At the DFT (PBEsol) level, CdO (No. 136) shows a volume of the unit cell of 135.7 Å³ and a number of formula units Z of 4.